1. trigonal Ag2Sc2ZrS6 (P-31m, trigonal), temp. 300 K: DFT-r2SCAN κL ∥ a (within one 100 nm grain) 1.1 W/(m·K), intragranular κ_lat along the b axis (grain size 100 nm) 1.1 W/(m·K), κL along c in a single 100 nm grain 0.50 W/(m·K)
2. tetragonal SrHCl (P4/nmm, tetragonal), temp. 600 K: DFT-r2SCAN κL ∥ a (within one 100 nm grain) 1.9 W/(m·K), intragranular κ_lat along the b axis (grain size 100 nm) 1.9 W/(m·K), κL along c in a single 100 nm grain 1.3 W/(m·K)
3. orthorhombic CoMnO4 (Pmc21, orthorhombic), temp. 600 K: r2SCAN+U+rVV10 κL ∥ a (within one 100 nm grain) 50 W/(m·K), intragranular κ_lat along the b axis (grain size 100 nm) 45 W/(m·K), κL along c in a single 100 nm grain 1.4 W/(m·K)
4. Sm2MnTiO6 (P21/c), at 300 K: r2SCAN+U κL ∥ a (within one 100 nm grain) 2.6 W/(m·K), intragranular κ_lat along the b axis (grain size 100 nm) 2.5 W/(m·K), κL along c in a single 100 nm grain 2.6 W/(m·K)
5. tetragonal Sr4CaF10 (I4/m, tetragonal), temp. 300 K: DFT-r2SCAN κL ∥ a (within one 100 nm grain) 3.6 W/(m·K), intragranular κ_lat along the b axis (grain size 100 nm) 3.6 W/(m·K), κL along c in a single 100 nm grain 3.9 W/(m·K)
6. orthorhombic Ca2ZnAsP (Cmc21, orthorhombic), temp. 300 K: DFT-r2SCAN κL ∥ a (within one 100 nm grain) 3.1 W/(m·K), intragranular κ_lat along the b axis (grain size 100 nm) 1.3 W/(m·K), κL along c in a single 100 nm grain 2.0 W/(m·K)
7. tetragonal Mg30NiFeO32 (P4/mmm, tetragonal), temp. 600 K: r2SCAN+U κL ∥ a (within one 100 nm grain) 8.8 W/(m·K), intragranular κ_lat along the b axis (grain size 100 nm) 8.8 W/(m·K), κL along c in a single 100 nm grain 9.2 W/(m·K)
8. orthorhombic BaAl2Se4 (Cccm, orthorhombic), temp. 600 K: r2SCAN+rVV10 κL ∥ a (within one 100 nm grain) 1.8 W/(m·K), intragranular κ_lat along the b axis (grain size 100 nm) 0.84 W/(m·K), κL along c in a single 100 nm grain 0.65 W/(m·K)
9. SrHfGe2O7 (C2), at 600 K: DFT-r2SCAN κL ∥ a (within one 100 nm grain) 1.7 W/(m·K), intragranular κ_lat along the b axis (grain size 100 nm) 1.2 W/(m·K), κL along c in a single 100 nm grain 1.8 W/(m·K)
10. tetragonal GaAlTeO6 (P42nm, tetragonal), temp. 300 K: DFT-r2SCAN κL ∥ a (within one 100 nm grain) 12 W/(m·K), intragranular κ_lat along the b axis (grain size 100 nm) 12 W/(m·K), κL along c in a single 100 nm grain 12 W/(m·K)
11. rhombohedral Ba4Mn3ZrO12 (R-3m, rhombohedral), temp. 600 K: r2SCAN+U κL ∥ a (within one 100 nm grain) 2.3 W/(m·K), intragranular κ_lat along the b axis (grain size 100 nm) 2.3 W/(m·K), κL along c in a single 100 nm grain 2.7 W/(m·K)
12. rhodonite (MnSiO3), temp. 300 K: r2SCAN+U κL ∥ a (within one 100 nm grain) 1.6 W/(m·K), intragranular κ_lat along the b axis (grain size 100 nm) 1.6 W/(m·K), κL along c in a single 100 nm grain 1.9 W/(m·K)
13. NaErS2 (R-3m), at 300 K: DFT-r2SCAN κL ∥ a (within one 100 nm grain) 4.2 W/(m·K), intragranular κ_lat along the b axis (grain size 100 nm) 4.2 W/(m·K), κL along c in a single 100 nm grain 1.1 W/(m·K)
14. tetragonal BaSr11Al4O16F4 (P422, tetragonal), temp. 300 K: DFT-r2SCAN κL ∥ a (within one 100 nm grain) 1.6 W/(m·K), intragranular κ_lat along the b axis (grain size 100 nm) 1.6 W/(m·K), κL along c in a single 100 nm grain 1.3 W/(m·K)
15. hexagonal Y3MnInS7 (P63, hexagonal), temp. 600 K: DFT-r2SCAN κL ∥ a (within one 100 nm grain) 0.63 W/(m·K), intragranular κ_lat along the b axis (grain size 100 nm) 0.63 W/(m·K), κL along c in a single 100 nm grain 0.82 W/(m·K)
16. monoclinic AgSnO(PO4) (C2/c, monoclinic), temp. 300 K: DFT-r2SCAN κL ∥ a (within one 100 nm grain) 1.9 W/(m·K), intragranular κ_lat along the b axis (grain size 100 nm) 2.1 W/(m·K), κL along c in a single 100 nm grain 2.1 W/(m·K)
17. GaCrO3 (C2/c), at 300 K: r2SCAN+U κL ∥ a (within one 100 nm grain) 8.3 W/(m·K), intragranular κ_lat along the b axis (grain size 100 nm) 11 W/(m·K), κL along c in a single 100 nm grain 16 W/(m·K)
18. triclinic Ba3Si2B6O16 (P-1, triclinic), temp. 300 K: DFT-r2SCAN κL ∥ a (within one 100 nm grain) 3.7 W/(m·K), intragranular κ_lat along the b axis (grain size 100 nm) 1.5 W/(m·K), κL along c in a single 100 nm grain 3.1 W/(m·K)
19. monoclinic YCo3O6 (C2/m, monoclinic), temp. 300 K: r2SCAN+U κL ∥ a (within one 100 nm grain) 29 W/(m·K), intragranular κ_lat along the b axis (grain size 100 nm) 24 W/(m·K), κL along c in a single 100 nm grain 10 W/(m·K)
20. monoclinic MnZrS3 (P21/m, monoclinic), temp. 600 K: DFT-r2SCAN κL ∥ a (within one 100 nm grain) 1.1 W/(m·K), intragranular κ_lat along the b axis (grain size 100 nm) 2.1 W/(m·K), κL along c in a single 100 nm grain 1.9 W/(m·K)
21. tetragonal MnSnGeO6 (P42nm, tetragonal), temp. 600 K: r2SCAN+U κL ∥ a (within one 100 nm grain) 6.9 W/(m·K), intragranular κ_lat along the b axis (grain size 100 nm) 6.9 W/(m·K), κL along c in a single 100 nm grain 7.3 W/(m·K)
22. zircon-type TaBO4, temp. 600 K: DFT-r2SCAN κL ∥ a (within one 100 nm grain) 11 W/(m·K), intragranular κ_lat along the b axis (grain size 100 nm) 11 W/(m·K), κL along c in a single 100 nm grain 11 W/(m·K)
23. monoclinic NiGa2GeO6 (C2/c, monoclinic), temp. 300 K: r2SCAN+U κL ∥ a (within one 100 nm grain) 7.1 W/(m·K), intragranular κ_lat along the b axis (grain size 100 nm) 8.7 W/(m·K), κL along c in a single 100 nm grain 12 W/(m·K)
24. tetragonal Ga2TeSe4 (I4/m, tetragonal), temp. 600 K: r2SCAN+rVV10 κL ∥ a (within one 100 nm grain) 1.4 W/(m·K), intragranular κ_lat along the b axis (grain size 100 nm) 1.4 W/(m·K), κL along c in a single 100 nm grain 2.1 W/(m·K)
25. tetragonal Ga2GeS (I-42d, tetragonal), temp. 600 K: DFT-r2SCAN κL ∥ a (within one 100 nm grain) 2.8 W/(m·K), intragranular κ_lat along the b axis (grain size 100 nm) 2.8 W/(m·K), κL along c in a single 100 nm grain 2.7 W/(m·K)
26. monoclinic Cs6AlSb3 (P21/m, monoclinic), temp. 300 K: r2SCAN+rVV10 κL ∥ a (within one 100 nm grain) 0.31 W/(m·K), intragranular κ_lat along the b axis (grain size 100 nm) 0.39 W/(m·K), κL along c in a single 100 nm grain 0.30 W/(m·K)
27. trigonal AgZnScF6 (P-31c, trigonal), temp. 300 K: DFT-r2SCAN κL ∥ a (within one 100 nm grain) 1.6 W/(m·K), intragranular κ_lat along the b axis (grain size 100 nm) 1.6 W/(m·K), κL along c in a single 100 nm grain 0.89 W/(m·K)
28. monoclinic AlVW2O8 (P2/c, monoclinic), temp. 600 K: r2SCAN+U κL ∥ a (within one 100 nm grain) 4.4 W/(m·K), intragranular κ_lat along the b axis (grain size 100 nm) 3.6 W/(m·K), κL along c in a single 100 nm grain 3.8 W/(m·K)
29. orthorhombic SrCo3(PO4)3 (Imma, orthorhombic), temp. 300 K: r2SCAN+U κL ∥ a (within one 100 nm grain) 2.8 W/(m·K), intragranular κ_lat along the b axis (grain size 100 nm) 2.4 W/(m·K), κL along c in a single 100 nm grain 3.5 W/(m·K)
30. rhombohedral NaSr3RuO6 (R-3c, rhombohedral), temp. 600 K: DFT-r2SCAN κL ∥ a (within one 100 nm grain) 2.1 W/(m·K), intragranular κ_lat along the b axis (grain size 100 nm) 2.1 W/(m·K), κL along c in a single 100 nm grain 2.2 W/(m·K)
31. rhombohedral Ti2Ru3Sb2 (R3m, rhombohedral), temp. 600 K: DFT-r2SCAN κL ∥ a (within one 100 nm grain) 4.5 W/(m·K), intragranular κ_lat along the b axis (grain size 100 nm) 4.5 W/(m·K), κL along c in a single 100 nm grain 3.3 W/(m·K)
32. rhombohedral La6UO12 (R-3, rhombohedral), temp. 300 K: DFT-r2SCAN κL ∥ a (within one 100 nm grain) 2.8 W/(m·K), intragranular κ_lat along the b axis (grain size 100 nm) 2.8 W/(m·K), κL along c in a single 100 nm grain 3.1 W/(m·K)